DFT results

AgBiSCl2 (Cmcm, orthorhombic)
functional: HSEsol
theoretical minimum direct band gap: 1.99 eV
mass per unit volume: 5.93 g/cm³
energy relative to competing phases: -28 meV/atom